Computed values

[phonons alone in r²SCAN, at 300 K] rhombohedral Ca2TlN (space group R-3m): mean free path of electrons at 300 K in r2SCAN = 2.6 nm
[phonons alone in r²SCAN, at 300 K] hexagonal LiNbB4 (space group P6/mmm): mean free path of electrons at 300 K in r2SCAN = 34.7 nm
[phonons alone in r²SCAN, at 300 K] cubic LiCuAl2 (space group Fm-3m): mean free path of electrons at 300 K in r2SCAN = 18.1 nm
[phonons alone in r²SCAN, at 300 K] tetragonal SrIr2GeSi (space group I4mm): mean free path of electrons at 300 K in r2SCAN = 13.5 nm
[phonons alone in r²SCAN, at 300 K] Y2SiI (space group P63/mmc): mean free path of electrons at 300 K in r2SCAN = 6.6 nm
[phonons alone in r²SCAN, at 300 K] tetragonal ZrCuGa2 (space group P4/mmm): mean free path of electrons at 300 K in r2SCAN = 9.5 nm
[phonons alone in r²SCAN, at 300 K] PdRhO2 (space group P63/mmc): mean free path of electrons at 300 K in r2SCAN = 18.5 nm
[phonons alone in r²SCAN, at 300 K] rhombohedral LiCaGa3 (space group R-3m): mean free path of electrons at 300 K in r2SCAN = 18.2 nm
[phonons alone in r²SCAN, at 300 K] orthorhombic LaYAu2 (space group Amm2): mean free path of electrons at 300 K in r2SCAN = 6.2 nm
[phonons alone in r²SCAN, at 300 K] cubic HfAs (space group Fm-3m): mean free path of electrons at 300 K in r2SCAN = 2.4 nm
[phonons alone in r²SCAN, at 300 K] tetragonal CaRu2P2 (space group I4/mmm): mean free path of electrons at 300 K in r2SCAN = 9.9 nm
[phonons alone in r²SCAN, at 300 K] orthorhombic SrIrGe2 (space group Cmcm): mean free path of electrons at 300 K in r2SCAN = 4.5 nm
[phonons alone in r²SCAN, at 300 K] RhPdBe2 (space group Fm-3m): mean free path of electrons at 300 K in r2SCAN = 29.2 nm
[phonons alone in r²SCAN, at 300 K] tetragonal BaNiSn2Sb (space group I4mm): mean free path of electrons at 300 K in r2SCAN = 14.0 nm
[phonons alone in r²SCAN, at 300 K] rhombohedral Li2Cu2H (space group R-3m): mean free path of electrons at 300 K in r2SCAN = 21.3 nm
[phonons alone in r²SCAN, at 300 K] rhombohedral AcThP2 (space group R-3m): mean free path of electrons at 300 K in r2SCAN = 11.2 nm